First-principles data

Q: What does PET-OMAD-S+D3(BJ) (machine-learned potential) give for ZrSn2N4 [No. 160]?
A: The unit-cell volume (hexagonal axes) is 549.3 Å³ and the number of formula units Z is 6.

Q: What does r²SCAN+rVV10 give for PtBr4 [No. 15]?
A: The unit-cell volume is 557.0 Å³ and the number of formula units Z is 4.

Task: estimate the PBEsol+D3(BJ) result for 1T-SnSSe.
Answer: unit-cell volume (Z = 1) 67.39 Å³

Task: estimate the HSE12s result for TiTa2Ru [No. 71].
Answer: unit-cell volume (8 atoms) 129.7 Å³

Q: What does DFT (PBE) give for Sb4Te2Se [No. 166]?
A: The unit-cell volume (hexagonal axes) is 678.8 Å³, the number of atoms in the cell is 21 and the volume per atom is 32.32 Å³.

Task: estimate the DFT (PBEsol) result for ordered TaCoSi0.5Ge0.5 [No. 6].
Answer: unit-cell volume (6 atoms) 83.48 Å³

Task: estimate the MACE-MPA-0 (machine-learned potential) result for ordered W0.5Mo0.5B2 [No. 186].
Answer: unit-cell volume 111.9 Å³ and number of atoms in the cell 12

Q: What does DFT (r2SCAN) give for Mo2NbGe2 [No. 127]?
A: The unit-cell volume (Z = 2) is 157.4 Å³.

Task: estimate the rev-vdW-DF2 result for MgVI4 [No. 10].
Answer: unit-cell volume (6 atoms) 196.4 Å³

Task: estimate the PET-OMat-S (machine-learned potential) result for Ca3FeN3 [No. 176].
Answer: unit-cell volume (14 atoms) 225.7 Å³

Task: estimate the DFT (r2SCAN) result for Mn3As2 [No. 12] (remark: doubtful).
Answer: unit-cell volume (Z = 4) 335.2 Å³ and volume per atom 16.76 Å³

Task: estimate the DFT (r2SCAN) result for ScAgZn4 [No. 186].
Answer: unit-cell volume 189.1 Å³ and number of formula units Z 2

Task: estimate the r²SCAN+rVV10 result for CuHgSCl [Pbam].
Answer: unit-cell volume 343.5 Å³ and number of atoms in the cell 16

Task: estimate the SevenNet-0 (machine-learned potential) result for Hf6RhSn2 [No. 189].
Answer: unit-cell volume 191.9 Å³ and number of formula units Z 1

Task: estimate the DFT (r2SCAN) result for In3SnPb2Sb3 [No. 146].
Answer: unit-cell volume (hexagonal axes, Z = 3) 821.1 Å³

Task: estimate the SevenNet-0+D3(BJ) (machine-learned potential) result for Cs3K3O2Br2 [Fmmm].
Answer: unit-cell volume 1327 Å³, number of formula units Z 4 and volume per atom 33.17 Å³